Calculated properties

We ran PET-MAD-S 1.6+D3(BJ) (machine-learned potential) on RhClI2 (C2/m) and found that its volume of the conventional unit cell (16 atoms) is 467.1 Å³.
When CdSnO2 (Cm) is calculated with SevenNet-l3i5+D3(BJ) (machine-learned potential), the volume of the unit cell is 452.3 Å³, the number of formula units Z is 6 and the volume per atom is 18.84 Å³.
When ZnMg5O6 (R3) is calculated with SevenNet-l3i5 (machine-learned potential), the volume of the unit cell (hexagonal axes) is 441.7 Å³, the number of formula units Z is 3 and the volume per atom is 12.27 Å³.
We ran DFT (PBEsol) on CdRbCl2Br (P4/mmm) and found that its volume of the conventional unit cell (5 atoms) is 145.9 Å³.
When AlMgSiP3 (Cc) is calculated with DFT (r2SCAN), the conventional cell volume is 499.0 Å³ and the number of atoms in the cell is 24.
When tetragonal CeC2 (I4/mmm) is calculated with LAK, the unit cell volume is 100.1 Å³, the number of formula units Z is 2 and the volume per atom is 16.69 Å³.
We ran DFT (r2SCAN) on CrTi4Ge3 (P-31m) and found that its volume of the conventional unit cell (16 atoms) is 245.4 Å³.
We ran MACE-MPA-0 (machine-learned potential) on RhNiTa (C2) (remark: doubtful) and found that its unit cell volume (Z = 2) is 86.66 Å³.
We ran DFT (r2SCAN) on BaGeO3 (P212121) and found that its cell volume (20 atoms) is 341.4 Å³.
We ran DFT (r2SCAN) on Ag3CuY4 (P4/mmm) and found that its cell volume is 184.6 Å³ and its number of atoms in the cell is 8.
When Ce6PSe3S2 (C2/m) is calculated with DFT (r2SCAN), the volume of the conventional unit cell is 631.9 Å³ and the number of atoms in the cell is 24.
We ran hybrid DFT (HSE06) on Ir4Sb3AsS4 (R3) and found that its unit cell volume (hexagonal axes) is 640.5 Å³ and its number of atoms in the cell is 36.
When NbScCS (R3m) is calculated with DFT (PBEsol), the unit cell volume (hexagonal axes) is 167.3 Å³ and the number of formula units Z is 3.
We ran r2SCAN+rVV10 on TiYGe (I4/mmm) and found that its volume of the unit cell (Z = 4) is 251.6 Å³.
When Rb3La2PrTe6 (C2/m) is calculated with r2SCAN+rVV10, the unit-cell volume is 962.4 Å³ and the number of formula units Z is 2.
When CuPt5 (Cmmm) is calculated with DFT (PBEsol), the volume of the conventional unit cell (Z = 2) is 173.4 Å³.
We ran DFT (PBEsol) on Mg3HgS3Se (Amm2) and found that its unit-cell volume (16 atoms) is 385.7 Å³.
When NaCo2Al3O9 (P-3) is calculated with DFT (r2SCAN), the unit cell volume is 277.2 Å³ and the number of formula units Z is 2.
We ran SevenNet-l3i5 (machine-learned potential) on Co3RuSc4 (P4/mmm) and found that its unit cell volume (Z = 1) is 124.5 Å³.
When Ni2PdTi2 (P4/mbm) is calculated with DFT (PBEsol), the cell volume is 132.5 Å³, the number of atoms in the cell is 10 and the volume per atom is 13.25 Å³.
When SnZn3Rh4 (I4/mmm) is calculated with hybrid DFT (HSE06), the volume of the conventional unit cell is 225.6 Å³ and the number of formula units Z is 2.
When ordered Mg0.6Zn0.4O (Immm) is calculated with rigid-ion Morse (force field), the cell volume (20 atoms) is 186.7 Å³ and the volume per atom is 9.336 Å³.
When Ti2Cu (Fmmm) is calculated with PET-MAD-S 1.6 (machine-learned potential), the unit cell volume (12 atoms) is 183.0 Å³.
When Zn4SeS3Br4 (P1) is calculated with DFT (PBEsol), the cell volume (12 atoms) is 289.0 Å³.